DFT-r2SCAN gives O1 Sc2 in Fd-3m (spin-orbit: if heavy) an electrical resistivity due to phonon scattering at 300 K in the direction of highest conductivity (r²SCAN plus any spin-orbit coupling correction) of 79.91 μΩ cm, a maximum-to-minimum directional resistivity ratio from r2SCAN with any spin-orbit coupling correction of 1.00, a phonon contribution to the resistivity at 77 K from Ziman's formula with the r2SCAN functional and any spin-orbit coupling (SOC) correction of 7.65 μΩ cm, a r2SCAN phonon-limited temperature coefficient of resistivity α at 300 K with any correction for spin-orbit coupling of 0.400 % per K, a Drude relaxation time at 300 K (r2SCAN, with any spin-orbit correction) of 12.6 fs and a bare plasma frequency from the r2SCAN functional, after any correction for spin-orbit effects of 2.20 eV.
DFT-r2SCAN gives Ga3 Li3 Pd2 in R3m an electrical resistivity due to phonon scattering at 300 K in the direction of highest conductivity (r²SCAN plus any spin-orbit coupling correction) of 11.08 μΩ cm.
DFT-r2SCAN predicts that Mg2BC in R3m (spin-orbit: if heavy) has an electrical resistivity due to phonon scattering at 300 K in the direction of highest conductivity (r²SCAN plus any spin-orbit coupling correction) of 7.80 μΩ cm, a maximum-to-minimum directional resistivity ratio from r2SCAN with any spin-orbit coupling correction of 1.39, a phonon contribution to the resistivity at 77 K from Ziman's formula with the r2SCAN functional and any spin-orbit coupling (SOC) correction of 0.59 μΩ cm, a r2SCAN phonon-limited temperature coefficient of resistivity α at 300 K with any correction for spin-orbit coupling of 0.481 % per K, a Drude relaxation time at 300 K (r2SCAN, with any spin-orbit correction) of 9.8 fs and a bare plasma frequency from the r2SCAN functional, after any correction for spin-orbit effects of 7.61 eV.
DFT-r2SCAN gives Sc4TiN5 in C2/m (spin-orbit: if heavy) an electrical resistivity due to phonon scattering at 300 K in the direction of highest conductivity (r²SCAN plus any spin-orbit coupling correction) of 16.79 μΩ cm, a maximum-to-minimum directional resistivity ratio from r2SCAN with any spin-orbit coupling correction of 1.35, a phonon contribution to the resistivity at 77 K from Ziman's formula with the r2SCAN functional and any spin-orbit coupling (SOC) correction of 0.87 μΩ cm, a r2SCAN phonon-limited temperature coefficient of resistivity α at 300 K with any correction for spin-orbit coupling of 0.501 % per K, a Drude relaxation time at 300 K (r2SCAN, with any spin-orbit correction) of 17.2 fs and a bare plasma frequency from the r2SCAN functional, after any correction for spin-orbit effects of 3.91 eV.